Calculated properties

When ZnPt5Mn2 (#55) is calculated with r²SCAN, the magnetic moment is 1.11 Bohr magnetons per atom.
We ran r²SCAN on CuDyGe3 (#65) and found that its D_calc is 7.93 g/cc, its E_hull (compound itself excluded from the hull) is 88 meV per atom and its DOS at EF is 0.22 per eV per atom.